Simulation summary

1. CaCeCu2Si2 (P-3m1): r2SCAN formation energy relative to the convex hull 0.0 meV atom⁻¹, cohesive energy (E_coh) 4.42 eV per atom, density of states at the Fermi level 0.21 per eV per atom, γ_bare 3.00 mJ/(mol K²), density ρ 5.15 g/cm³
2. Ba₂CaIr₃O₁₂ (C2/m): r2SCAN formation energy relative to the convex hull 61 meV atom⁻¹, cohesive energy (E_coh) 5.02 eV per atom, density of states at the Fermi level 0.21 per eV per atom, γ_bare 9.0 mJ/(mol K²), density ρ 7.16 g/cm³, SOC-corrected formation energy -1.613 eV per atom